Calculated properties

With HSE06, we obtain for quicklime (space group Cmcm) (remark: doubtful: it includes the strain energy of another functional's geometry) an energy difference ΔE vs. the rock salt (B1) structure of 87.55 meV atom⁻¹.